DFT results

At the r2SCAN meta-GGA level, monoclinic HfTa6Mo2 [C2/m] shows a computed band gap of 0.00 eV.
At the HSEsol level, monoclinic CuMg7Hg23BS32 [Cm] shows a density of 6.45 g/cm³ and an energy above competing phases of 35 meV/atom.
At the r2SCAN meta-GGA level, tetragonal BaMg2CoGa [P4/mmm] shows an interband ε2 (3 eV) of 13 and an interband ε2 (5 eV) of 5.7.
At the r2SCAN with HSE06 band edges level, Cl on O's site in AlV3O9 [C2/c] (site 8f at 0.17 0.04 0.85) (remark: further charges may be stable) shows a zero phonon line (hole capture at charge 0) of 2.64 eV, a relaxation energy (hole capture at charge 0) of 0.69 eV, a mean phonon energy (hole capture at charge 0) of 90 meV, an emission peak if radiative (hole capture at charge 0) of 1.95 eV and an emission width at 300 K (hole capture at charge 0) of 0.61 eV.